## Hf3MnRu4 [P4/mmm, No. 123]
r2SCAN results
DOS(EF) (with SOC): 0.44 per eV per atom
E_coh with spin-orbit coupling: 6.37 eV per atom

## Hg4Te2SeS [I-42m]
r²SCAN+rVV10 results
DOS(EF) (with SOC): 0.00 per eV per atom

## SrGa2Bi [P21/m, No. 11]
r²SCAN+rVV10 results
DOS(EF) (with SOC): 0.41 per eV per atom

## ordered Sr0.5Ca0.5Sn2 [F-43m, No. 216]
r2SCAN results
DOS(EF) (with SOC): 0.21 per eV per atom

## WRhIr [P21/m, No. 11]
r2SCAN results
DOS(EF) (with SOC): 0.58 per eV per atom
E_coh with spin-orbit coupling: 6.69 eV per atom

## Na3CrPu3S8 [R-3m, No. 166]
r2SCAN results
DOS(EF) (with SOC): 0.62 per eV per atom

## Ti2SbN [P63/mmc, No. 194]
r2SCAN results
DOS(EF) (with SOC): 0.47 per eV per atom

## Fe2CoPtN [P4/mmm, No. 123]
r2SCAN results
DOS(EF) (with SOC): 0.57 per eV per atom
E_coh with spin-orbit coupling: 4.95 eV per atom

## Sr3Pd2Sb4 [C2/m]
r²SCAN+rVV10 results
DOS(EF) (with SOC): 0.45 per eV per atom

## Nb12PtGa3 [Pmmm, No. 47]
r2SCAN results
DOS(EF) (with SOC): 1.12 per eV per atom

## Y2Ni5Pt5 [Pmmm, No. 47]
r2SCAN results
DOS(EF) (with SOC): 0.69 per eV per atom
E_coh with spin-orbit coupling: 5.32 eV per atom

## IrS4 [P21/c, No. 14]
r²SCAN+rVV10 results
DOS(EF) (with SOC): 0.46 per eV per atom
E_coh with spin-orbit coupling: 4.09 eV per atom

## RhIr2Pt [P4mm, No. 99]
r2SCAN results
DOS(EF) (with SOC): 1.02 per eV per atom
E_coh with spin-orbit coupling: 5.81 eV per atom

## BaIn6Bi2 [P4/mmm, No. 123]
r²SCAN+rVV10 results
DOS(EF) (with SOC): 0.50 per eV per atom

## Mo2Pd3Pt2 [C2/m, No. 12]
r2SCAN results
DOS(EF) (with SOC): 0.71 per eV per atom

## Ca2MgPt4Sn3 [P-4m2, No. 115]
r2SCAN results
DOS(EF) (with SOC): 0.51 per eV per atom